First-principles data

- PtCuTlCl₆ (space group P312): r²SCAN + SOC spin splitting of the valence band 2 meV, conduction-band spin splitting Δ_c 8 meV
- RbNaTl2Br4 (space group P2/m): r²SCAN + SOC spin splitting of the valence band 0.00 meV, k-linear spin-splitting coefficient of the valence band 0.00 eV Å, conduction-band spin splitting Δ_c 0.00 meV, conduction-band spin-splitting coefficient α 0.00 eV Å
- Cs₂SeBr₂Cl₄ (space group I4/mmm): r²SCAN + SOC spin splitting of the valence band 0.00 meV, k-linear spin-splitting coefficient of the valence band 0.00 eV Å, conduction-band spin splitting Δ_c 0.00 meV, conduction-band spin-splitting coefficient α 0.00 eV Å
- LiCs₂GeBr₅ (space group Cmc2₁): r²SCAN + SOC spin splitting of the valence band 9 meV, conduction-band spin splitting Δ_c 0.00 meV
- PdZnLa₂O₆ (space group R-3): r²SCAN + SOC spin splitting of the valence band 0.00 meV, k-linear spin-splitting coefficient of the valence band 0.00 eV Å, conduction-band spin splitting Δ_c 0.00 meV, conduction-band spin-splitting coefficient α 0.00 eV Å
- ZnAgF₃ (space group R-3): r²SCAN + SOC spin splitting of the valence band 0.00 meV, k-linear spin-splitting coefficient of the valence band 0.00 eV Å, conduction-band spin splitting Δ_c 0.00 meV, conduction-band spin-splitting coefficient α 0.00 eV Å
- PbRbClF₂ (space group Cmcm): r²SCAN + SOC spin splitting of the valence band 0.00 meV, k-linear spin-splitting coefficient of the valence band 0.00 eV Å, conduction-band spin splitting Δ_c 0.00 meV, conduction-band spin-splitting coefficient α 0.00 eV Å
- RhPSe (space group P21/c): r²SCAN + SOC spin splitting of the valence band 0.00 meV, k-linear spin-splitting coefficient of the valence band 0.00 eV Å, conduction-band spin splitting Δ_c 0.00 meV, conduction-band spin-splitting coefficient α 0.00 eV Å